First-principles data

At the r²SCAN+rVV10 level, Sr₃MnAs₃ (strontium manganese arsenide) [Pnma] (absolute temperature 600 K) shows a median speed (heat carriers along the worst direction) of 1.2 km/s and a median lifetime (heat carriers along the worst direction) of 3.7 ps.
According to r²SCAN+rVV10, beta-zirconium nitride chloride (absolute temperature 300 K) has a median speed (heat carriers along the best direction) of 3.0 km/s and a median lifetime (heat carriers along the best direction) of 11 ps.
According to r²SCAN+rVV10, ScPSe₄ [C2/m] (absolute temperature 300 K) has a median speed (heat carriers along the worst direction) of 1.1 km/s and a median lifetime (heat carriers along the worst direction) of 19 ps.
At the r²SCAN level, CuRuF6 [P-1] (at 300 K) shows a median speed (heat carriers along the worst direction) of 1.4 km/s and a median lifetime (heat carriers along the worst direction) of 6.1 ps.
According to r²SCAN+rVV10, RhSbS₄ [C2/m] (absolute temperature 600 K) has a median speed (heat carriers along the best direction) of 3.0 km/s and a median lifetime (heat carriers along the best direction) of 12 ps.
According to r²SCAN+rVV10, Sr₃SbN [P6₃/mmc] (absolute temperature 600 K) has a median speed (heat carriers along the worst direction) of 1.7 km/s and a median lifetime (heat carriers along the worst direction) of 4.1 ps.
At the r²SCAN level, CuScOTe [P4/nmm] (absolute temperature 300 K) shows a median speed (heat carriers along the worst direction) of 2.1 km/s and a median lifetime (heat carriers along the worst direction) of 6.1 ps.
At the r²SCAN+rVV10 level, chromium diselenide [R3m] (absolute temperature 300 K) shows a median speed (heat carriers along the best direction) of 2.3 km/s and a median lifetime (heat carriers along the best direction) of 27 ps.
According to r²SCAN+rVV10, buckhornite (Pb₂BiAuTe₂S₃) (absolute temperature 300 K) has a median speed (heat carriers along the best direction) of 1.3 km/s and a median lifetime (heat carriers along the best direction) of 4.2 ps.
According to r²SCAN+U, AlWO4 [C2/m] (at 300 K) has a median speed (heat carriers along the best direction) of 3.4 km/s and a median lifetime (heat carriers along the best direction) of 15 ps.
According to r²SCAN, BaSn₂O₃ (barium tin oxide) [Cmcm] (absolute temperature 300 K) has a median speed (heat carriers along the best direction) of 1.7 km/s and a median lifetime (heat carriers along the best direction) of 3.8 ps.
According to r²SCAN+U+rVV10, Sr4Mn3O8Cl2 [I4/mmm] (at 600 K) has a median speed (heat carriers along the best direction) of 2.7 km/s and a median lifetime (heat carriers along the best direction) of 2.3 ps.
According to r²SCAN+rVV10, Mg₂Al₂Se₅ (magnesium aluminum selenide) [P3̄m1] (absolute temperature 300 K) has a median speed (heat carriers along the worst direction) of 1.3 km/s and a median lifetime (heat carriers along the worst direction) of 60 ps.
At the r²SCAN+rVV10 level, bismuth telluride [R3m] (absolute temperature 300 K) shows a median speed (heat carriers along the best direction) of 1.1 km/s and a median lifetime (heat carriers along the best direction) of 29 ps.
At the r²SCAN+rVV10 level, ordered Cs₀.₅K₀.₅CaSb [P4mm] (absolute temperature 300 K) shows a median speed (heat carriers along the worst direction) of 1.1 km/s and a median lifetime (heat carriers along the worst direction) of 8.1 ps.
At the r²SCAN level, BaGeTeO6 [P312] (at 600 K) shows a median speed (heat carriers along the best direction) of 2.2 km/s and a median lifetime (heat carriers along the best direction) of 4.2 ps.
At the r²SCAN level, SbB₃O₆ [C2] (absolute temperature 300 K) shows a median speed (heat carriers along the worst direction) of 2.2 km/s.
At the r²SCAN level, SmMnSbO [P4/nmm] (absolute temperature 600 K) shows a median speed (heat carriers along the best direction) of 1.4 km/s and a median lifetime (heat carriers along the best direction) of 4.5 ps.
At the r²SCAN level, rocksaline MgMoN₂ (absolute temperature 600 K) shows a median speed (heat carriers along the worst direction) of 3.7 km/s and a median lifetime (heat carriers along the worst direction) of 10 ps.
According to r²SCAN, α-Ga₄GeO₈ (absolute temperature 600 K) has a median speed (heat carriers along the worst direction) of 2.6 km/s and a median lifetime (heat carriers along the worst direction) of 7.9 ps.
At the r²SCAN+U+rVV10 level, FeOCl [Pmmn] (at 300 K) shows a median speed (heat carriers along the worst direction) of 1.8 km/s and a median lifetime (heat carriers along the worst direction) of 68 ps.
At the r²SCAN level, SrMg₂WN₄ (strontium magnesium tungsten nitride) [Pmn2₁] (absolute temperature 300 K) shows a median speed (heat carriers along the worst direction) of 2.2 km/s and a median lifetime (heat carriers along the worst direction) of 30 ps.
At the r²SCAN+rVV10 level, Ca3In2As4 [Pnnm] (at 600 K) shows a median speed (heat carriers along the best direction) of 1.9 km/s and a median lifetime (heat carriers along the best direction) of 3.6 ps.
At the r²SCAN+rVV10 level, NbS₂Br₂ [P1̄] (absolute temperature 600 K) shows a median speed (heat carriers along the best direction) of 2.2 km/s and a median lifetime (heat carriers along the best direction) of 7.1 ps.